Q: What does hybrid DFT (HSE06) give for cubic InSb (100) covered by cubic CdTe (100), fit 2 (remark: this method missed its lab check)?
A: The conduction band step from the substrate to the film is 0.74 eV.